First-principles data

Compound & Symmetry & Method & Result \\
\hline
orthorhombic Hf1 Nb1 Si1 & Ima2, No. 46 & PET-MAD-S 1.6 (machine-learned potential) & volume of the conventional unit cell 208.4 Å³; number of formula units Z 4 \\
Ta2MoVS8 & Pmm2 & r2SCAN+D3(BJ) & volume of the conventional unit cell 224.6 Å³; number of atoms in the cell 12; volume per atom 18.71 Å³ \\
rhombohedral antimony trisulfide (Sb₂S₃) & R3̄m, No. 166 & PBE+D3(BJ) & volume of the conventional unit cell (hexagonal axes) 355.0 Å³; number of formula units Z 3 \\
orthorhombic La2 S5 Zr1 & Pnma, No. 62 & DFT-r2SCAN & volume of the conventional unit cell (32 atoms) 710.1 Å³ \\
tetragonal Cl7 W2 & P4₂/mmc, No. 131 & r2SCAN+U+rVV10 & volume of the conventional unit cell (18 atoms) 490.5 Å³ \\
tetragonal F8 Li2 Np1 & I4/mmm, No. 139 & r2SCAN+U & volume of the conventional unit cell 268.0 Å³; number of atoms in the cell 22 \\
monoclinic S5 Te1 W3 & Cm, No. 8 & PET-OMat-S+D3(BJ) (machine-learned potential) & volume of the conventional unit cell 342.0 Å³; number of formula units Z 2 \\
cubic O4 Si1 Sn1 & F4̄3m, No. 216 & DFT-PBE & volume of the conventional unit cell (24 atoms) 543.9 Å³; volume per atom 22.66 Å³ \\
tetragonal Cu1 Fe1 Hf2 & P4/mmm, No. 123 & DFT-PBEsol & volume of the conventional unit cell 62.56 Å³; number of formula units Z 1 \\
hexagonal Ga1 Re1 & P6₃/mmc, No. 194 & DFT-r2SCAN & volume of the conventional unit cell (8 atoms) 122.9 Å³ \\
orthorhombic Br2 Cd1 S1 Sn1 & Cmcm, No. 63 & r2SCAN+rVV10 & volume of the conventional unit cell 541.4 Å³; number of atoms in the cell 20 \\
NaCuC2 & P4/mmm & DFT-r2SCAN & volume of the conventional unit cell 68.16 Å³; number of atoms in the cell 4 \\